r²SCAN+rVV10 gives cubic CoAl2O4(111) on a hexagonal MoS2(0001) substrate a shortest distance across of 2.60 Å and an interface dipole of 0.42 eV.